Calculated properties

Formula  Symmetry  Theory  DMFT gap in the paramagnetic phase [eV]  Mass enhancement m*/m from DFT+DMFT  γ_DMFT per f.u. [mJ/(mol K²)]  Maximum DMFT instantaneous local moment √⟨m_z²⟩ [Bohr magnetons]  Largest long-time local moment (z component, paramagnetic DMFT) [Bohr magnetons]
Mg2Ir12Si7  P-6  PBEsol+DMFT at 600 K with a fixed double counting, paramagnetic  0.0  1.08  13.5  1.28  0.06
Zr4Ti3  P63/m  PBEsol+DMFT at 600 K with a fixed double counting, paramagnetic  0.0  1.09  20.0  1.65  0.15